First-principles data

Compound	Symmetry	Theory	Result
Heusler SnNi2U	-	r2SCAN	cell volume V (16 atoms) 272.8 Å³
Al2Ta3Zr	#42	PET-OMAD-S (machine-learned potential)	cell volume 422.2 Å³; number of atoms in the cell 24; volume per atom 17.59 Å³